First-principles data

We ran r²SCAN on ordered SrSn2Te2.5S0.5 in C2/m and found that its mass density is 5.555 g/cc, its mean NN distance is 3.106 Å, its a-axis length is 7.821 Å, its b-axis length is 13.66 Å, its length of lattice vector c is 7.824 Å and its conventional unit cell angle β is 109.2 deg.
When InSnF4 in P-1 is calculated with r²SCAN, the m_h* (6° from b) is 0.72 m_e, the effective mass of holes at 7° to the a-axis is 1.5 m_e and the hole effective mass at 5° from the c* axis is 7.9 m_e.
We ran r2SCAN+SOC on holes in BaBi2F8 in C2/m and found that its S (600 K, doping 1e+18 cm⁻³) is 702 uV/K, its S (600 K, doping 1e+19 cm⁻³) is 504 uV/K, its S (600 K, doping 1e+20 cm⁻³) is 307 uV/K and its S (600 K, doping 1e+21 cm⁻³) is 119 uV/K.
We ran r2SCAN+rVV10 on ordered Na0.5Li0.5PrTe2 in P2/m and found that its electron m* at 8° relative to the c axis is 0.39 m_e, its effective mass of electrons along the crystallographic b axis is 0.40 m_e and its conduction-band effective mass 8° off the bc-plane normal is 0.51 m_e.